Computed values

Cmcm Pd3Te2(010)/P4/nmm CaHBr(001) was studied in r2SCAN+rVV10, where its shortest distance across the interface equals 3.19 Å and its interfacial dipole shift equals 0.51 eV.

Cu2CdSnTe3Se (Cm) was studied in HSE06 with spin–orbit coupling, where its undoped electrical conductivity over relaxation time along the best-conducting direction at room temperature equals 7.5e-05 ×10¹⁸ per Ω m s, its undoped electrical conductivity over relaxation time along the best-conducting direction at 600 K equals 0.029 ×10¹⁸ per Ω m s, its undoped electrical conductivity over relaxation time along the best-conducting direction at 900 K equals 0.28 ×10¹⁸ per Ω m s, its electrical conductivity divided by relaxation time (undoped, second-best conducting axis, 300 K) equals 5.9e-05 ×10¹⁸ per Ω m s, its electrical conductivity divided by relaxation time (undoped, second-best conducting axis, 600 K) equals 0.024 ×10¹⁸ per Ω m s and its electrical conductivity divided by relaxation time (undoped, second-best conducting axis, 900 K) equals 0.23 ×10¹⁸ per Ω m s.

Ni2Pt7 (P-31m) was studied in r²SCAN (remark: metallic, and in good metals electrons carry most of the heat), where its Pugh's ductility index (B/G) equals 2.85, its longitudinal wave velocity equals 4.39 km/s, its speed of sound (transverse waves) equals 2.14 km/s, its average speed of sound equals 2.41 km/s, its Debye temperature equals 294 K and its κph,min equals 0.81 W m-1 K-1.

Within r²SCAN, SrAsH (P21/m) is found to have an As 4s orbital occupancy per atom of 1.7, a barycentre of the filled part of the As 4s band referenced to the valence band edge Ev of -10.12 eV, an As 4p orbital occupancy per atom of 4.5, a barycentre of the filled part of the As 4p band referenced to the valence band edge Ev of -1.93 eV, a H 1s orbital occupancy per atom of 1.1 and a barycentre of the filled part of the H 1s band referenced to the valence band edge Ev of -6.94 eV.

Within r2SCAN+rVV10, Pbam Ca2SnO4(010)/Fm-3m CeO2(111) is found to have an ideal work of separation (W_sep) of 1.52 J m⁻², a shortest distance across the interface of 2.07 Å and an interfacial dipole shift of 0.853 eV.

CaGa (Cmcm) was studied in r²SCAN, where its abs(CQ) for Ga equals 27.1 MHz and its highest nuclear quadrupole resonance frequency of gallium equals 13.5 MHz.

Within r²SCAN, the (100) surface of iron diboride (FeB2) (Pnma) (2 B termination above Fe) is found to have a surface relaxation Δz of the outer B atoms (relative to the slab center, outward positive) of -0.19 Å.

Within GGA-PBEsol, Mg2EuAs2 (P-3m1) is found to have a V/N of 23.4 Å³/atom.